formula  symmetry  functional  volume of the conventional unit cell (hexagonal axes) [Å³]  number of formula units Z
strontium subnitride  R-3m, No. 166  GGA-PBE  274.4  3